First-principles data

- Al2 As5 In3 (I-4m2): PBEsol conventional cell volume 518.9 Å³, number of formula units Z 2, volume per atom 25.95 Å³
- Cr2 S2 Se2 Zn1 (F-43m): r2SCAN conventional cell volume 1079 Å³, number of formula units Z 8
- ordered In0.5Sc0.5N (P3m1): r2SCAN+rVV10 conventional cell volume 59.66 Å³, number of atoms in the cell 4, volume per atom 14.92 Å³
- Nd3Mn4Cu4 (Cmcm): PBE conventional cell volume 841.7 Å³, number of atoms in the cell 44
- Al1 Fe1 Mn1 Nb1 (F-43m): r2SCAN conventional cell volume 232.0 Å³, number of atoms in the cell 16
- Th(CN2)2 (Fddd): r2SCAN conventional cell volume 735.8 Å³, number of atoms in the cell 56, volume per atom 13.14 Å³
- Ge1 O6 Si2 (C222): MACE-MPA-0 (machine-learned potential) conventional cell volume (18 atoms) 267.0 Å³
- Ga1 P3 Sb2 (R3): r2SCAN conventional cell volume (hexagonal axes) 913.0 Å³, number of formula units Z 6
- Sn4Ge3C (P-43m): GFN1-xTB (tight binding) conventional cell volume (8 atoms) 192.4 Å³
- As1 Na1 Sr1 (P-62m): PBE conventional cell volume (9 atoms) 248.0 Å³, volume per atom 27.56 Å³
- CuPt-ordered InSb0.5As0.5: PBE conventional cell volume (hexagonal axes) 402.5 Å³, number of atoms in the cell 12
- Cu1 Ru1 Sn1 Zn1 (F-43m): PBEsol conventional cell volume 234.7 Å³, number of formula units Z 4
- Au1 Ba1 Sn3 (I4mm): MACE-MPA-0 (machine-learned potential) conventional cell volume (10 atoms) 297.6 Å³
- Hf3 S1 Se5 (P31m): rev-vdW-DF2 conventional cell volume (9 atoms) 219.8 Å³
- Ag3 F4 Li1 Pb4 Te4 (I-42m): r2SCAN conventional cell volume 719.8 Å³, number of formula units Z 2, volume per atom 22.49 Å³
- Al2 Nb1 Te6 V1 (P-1): r2SCAN+rVV10 conventional cell volume 564.6 Å³, number of atoms in the cell 20
- ordered WS1.5Se0.5 (P3m1): GFN1-xTB (tight binding) conventional cell volume (6 atoms) 104.6 Å³, volume per atom 17.44 Å³
- NaLaRu2O6 (I-42m): PBE conventional cell volume 238.9 Å³, number of formula units Z 2, volume per atom 11.95 Å³
- Fe2 K1 S3 (Cmcm): r2SCAN conventional cell volume 551.8 Å³, number of formula units Z 4
- C5H4P2O3Te2 (P-1): LDA conventional cell volume (Z = 2) 441.3 Å³, volume per atom 13.79 Å³
- orthorhombic FeSi2: r2SCAN conventional cell volume 585.6 Å³, number of atoms in the cell 48
- Hf4BP3 (Pm-3m): SevenNet-0 (machine-learned potential) conventional cell volume 135.7 Å³, number of atoms in the cell 8
- C8 Ge1 Si7 (P3m1): PET-OMat-S (machine-learned potential) conventional cell volume 171.0 Å³, number of formula units Z 1
- CaPdZn (P-62m): r2SCAN conventional cell volume (9 atoms) 178.3 Å³